Calculated properties

When La2Y (I4/mmm) (spin-orbit: if heavy) is calculated with linear response in r2SCAN (remark: relaxed again to a volume 9% larger than its try's), the r2SCAN electron-phonon coupling constant λ including any spin-orbit correction is 2.38.
When Sc2BC2 (I4/mmm) (spin-orbit: if heavy) is calculated with linear response in r2SCAN, the r2SCAN electron-phonon coupling constant λ including any spin-orbit correction is 0.30.